When pyrite-type SiN₂ is calculated with r²SCAN, the CBM shift per unit temperature at room temperature excluding lattice expansion is -0.26 meV/K, the ZPR_c at fixed lattice constants is -484 meV and the conduction band edge shift at room temperature (fixed lattice) is -508 meV.
When Mo2TeS3 [P3m1] is calculated with r²SCAN, the slope of the VB edge energy vs. temperature at room temperature in a fixed cell is 0.01 meV/K, the shift of the valence band top due to zero-point vibrations in a fixed cell is 8 meV and the valence band edge shift at room temperature (fixed lattice) is 10 meV.